Al<sub>2</sub>GaAs<sub>3</sub> (Cm, no. 8) was studied in PET-OMAD-S (machine-learned potential), where its unit cell volume (12 atoms) equals 274.3 Å³.